Computed values

V2WMo (space group P4/mmm) by r²SCAN -> N(E_F) with SOC 0.72 per eV per atom
NbPt6Cu (space group P4/mmm) by r²SCAN -> N(E_F) with SOC 0.81 per eV per atom, spin-orbit-corrected cohesive energy E_coh 5.60 eV atom⁻¹
Y2Au12Si7 (space group P-3) by r²SCAN -> N(E_F) with SOC 0.29 per eV per atom
Pd3BiAs (space group Immm) by r²SCAN -> N(E_F) with SOC 0.49 per eV per atom